First-principles data

Calculations on CsCl-type CsBr [Pm-3m] with r2SCAN+D3(BJ) yield a unit cell volume (Z = 1) of 78.76 Å³.

Calculations on GeSiTi [F222, orthorhombic] with GGA-PBEsol yield a unit cell volume (Z = 8) of 351.3 Å³.

With HSE06+D3, we obtain for ClCs₂NO₂ [Pmm2, orthorhombic] a unit cell volume of 149.7 Å³, a number of formula units Z of 1 and a volume per atom of 24.95 Å³.

With r²SCAN, we obtain for Sc2HfPt2 [P4/mbm] a unit cell volume of 195.4 Å³ and a number of formula units Z of 2.